formula  space group  system  theory  lattice thermal conductivity along c at 300 K by the Boltzmann equation in r2SCAN+U [W/(m K)]
KCuO2  Cmcm  temperature: 300  r2SCAN+U  13.27
CsCuO  Cmcm  temperature: 300  r2SCAN+U  2.25